{"formula": "NiUSi", "sg": "Pnma, No. 62", "xc": "r²SCAN", "magnetic moment [μB/formula unit]": 0.00}